{"formula": "LiPaSnS4", "sg": "Imma", "xc": "r2SCAN+rVV10", "electron effective mass for density of states calculations [m0]": 8.1, "effective conduction band density of states (300 K) [cm⁻³]": 5.7e+20, "energy separation to the next conduction band [eV]": 0.08, "effective mass (holes) [m0]": 0.95, "density of states effective mass of holes [m0]": 4.0, "valence band effective density of states Nv at 300 K [cm⁻³]": 2e+20}
{"formula": "amorphous Mg0.8Al0.2O1.1–SiGe3 interface", "xc": "r2SCAN with hybrid band edges", "remark": "a learned potential made the glass; this method failed its lab check", "conduction band discontinuity (barrier for electrons) [eV]": 1.978, "valence band discontinuity (barrier for holes) [eV]": 3.273}